Q: What does r2SCAN give for kyanite-type Al₂GeO₅?
A: The binding energy of a hydrogen-like donor is 103.72 meV, the orbital radius of a hydrogen-like donor is 8.1 Å and the static permittivity that screens a point charge is 8.6.

Q: What does r2SCAN give for Mg3Zn4Ge4TeO18 (P3)?
A: The binding energy of a hydrogen-like donor is 34.35 meV, the orbital radius of a hydrogen-like donor is 16.8 Å and the static permittivity that screens a point charge is 12.3.